When C14H20O6 (P-1, triclinic) is calculated with r2SCAN+rVV10, the elastic constant C24 is 0.6 GPa, the elastic constant C25 is 1.1 GPa, the elastic constant C26 is 7.2 GPa, the elastic constant C34 is 0.1 GPa, the elastic constant C35 is -0.4 GPa and the elastic constant C36 is -3.8 GPa.
We ran r2SCAN with HSE06 band edges on a Pd vacancy in Rb3PdH5 (P4/mbm, tetragonal) and found that its ε(2+/+) − Ev is 1.88 eV, its Ec − ε(2+/+) is 1.92 eV, its ε(+/0) − Ev is 1.93 eV, its Ec − ε(+/0) is 1.87 eV, its ε(0/2-) − Ev is 3.35 eV and its Ec − ε(0/2-) is 0.45 eV.
We ran DFT-r2SCAN on the yttrium orthovanadate (010) surface (Cmcm, orthorhombic) (a half-occupied layer of Y termination above 2 O) and found that its γ_surf is 0.87 J m-2.
When YCrF6 (R-3, rhombohedral) is calculated with DFT-HSE06, the calculated band-gap energy is 6.04 eV.